Q: What does HSE06 give for a substitutional C impurity at the O site (C_O) in melt-quenched amorphous Al42.86O42.86N14.29 (remark: this method missed its lab check in oxides; a learned potential made the glass)?
A: The standard deviation of the site distribution of vertical levels for the +2 to +1 transition, referenced to the valence band top is 0.66 eV, the standard deviation of the site distribution of vertical levels for the +1 to 0 transition, referenced to the valence band top is 0.45 eV, the standard deviation of the site distribution of vertical levels for the 0 to +1 transition, referenced to the valence band top is 0.17 eV, the standard deviation of the site distribution of vertical levels for the -1 to 0 transition, referenced to the valence band top is 0.43 eV and the standard deviation of the site distribution of vertical levels for the -2 to -1 transition, referenced to the valence band top is 0.36 eV.

Q: What does HSE06 give for interstitial B (B_i) in melt-quenched amorphous Zr33.33O66.67 (remark: this method missed its lab check; a learned potential made the glass)?
A: The standard deviation of the site distribution of vertical levels for the +1 to +2 transition, referenced to the valence band top is 0.42 eV.